Compound & Space group & Theory & Remark & Highest zone-center phonon frequency [cm-1] \\
\hline
monoclinic Cs$_4$BiAsO$_5$ & Cm, No. 8 & GGA-PBEsol & without LO-TO splitting & 717 \\
Ti5Ir & P4/mmm & r²SCAN & without LO-TO splitting & 316 \\